Sc<sub>2</sub>AsTe (space group P6<sub>3</sub>/mmc) | r²SCAN | shear modulus 53.6 GPa | E 131 GPa | ν 0.23 | crystallographic density D<sub>x</sub> 5.32 g/cc | bulk modulus B 80.3 GPa | A<sub>U</sub> 0.20
Y(SeO<sub>3</sub>)F (space group P2<sub>1</sub>/m), Cr substitutional on Y, in the growth that favours it most | r2SCAN with HSE06 band edges | midgap formation energy 1.30 eV
HfP<sub>2</sub> (space group Pnma) | r²SCAN | mean on-site interatomic force constant (IFC) for Hf 219 N/m | mean on-site interatomic force constant (IFC) for P 156 N/m
Ni<sub>4</sub>AlAs<sub>3</sub> (space group P-6m2) | r²SCAN | E<sub>f</sub> -0.33 eV atom⁻¹
Ca<sub>2</sub>Au<sub>3</sub>Zn (space group Pmm2) | r²SCAN | wavelength of the reflectance dip 600 nm | reflectivity at the dip wavelength 49 %
CrMoB<sub>4</sub> (space group P6/mmm) | MS-PBEl | density of states N(E) averaged over approximately E<sub>F</sub> ± 0.4 eV 0.375 states/eV per atom | spin polarization ratio near the Fermi energy 12.48 % | maximum local spin moment 2.150 Bohr magnetons
Li2MgW2O8 (space group P-1) | r2SCAN shifted to the HSE06 gap | direct absorption onset at α = 1 μm⁻¹ 5.29 eV | theoretical onset energy in excess of the band gap E<sub>g</sub> 0.13 eV | direct absorption onset at α = 10 μm⁻¹ 5.34 eV | direct contribution to the absorption coefficient at 589 nm 0.00 per μm | ideal solar cell efficiency for a 0.5 μm thick absorber with direct absorption only 0.0 %
ZrW<sub>2</sub>O<sub>8</sub> (space group P-3m1) | r2SCAN and r2SCAN+rVV10 | high-frequency dielectric constant 3.72 | ionic contribution to the dielectric constant 6.57 | refractive index 1.93 | n<sub>max</sub> − n<sub>min</sub> 0.133 | normal-incidence reflectance below the band gap 0.101 | high-frequency polarizability α<sub>∞</sub> 18.9 Å³ per formula unit